Calculated properties

We ran DFT (r2SCAN) on rhombohedral SrMgSe₂ (No. 166) and found that its hole effective mass m_h* harmonically averaged over directions is 0.415 m_0.